First-principles data

* tantalum vanadium silicide (Ta2V3Si) in P63/mmc: PBEsol + SOC electron phonon coupling lambda 0.77, three lowest branches share of lambda 16 %, superconducting temperature 7.5 K, superconducting temperature anisotropic 7.6 K, superconducting temperature by McMillan's formula 8.0 K, superconducting temperature by Allen and Dynes formula 8.4 K
* Nb2NiRuSn2 intermetallic in I-42d: r2SCAN mean Bader basin volume (Nb) 15.9 Å³, mean Bader basin volume (Ni) 16.2 Å³, mean Bader basin volume (Ru) 21.0 Å³, mean Bader basin volume (Sn) 21.7 Å³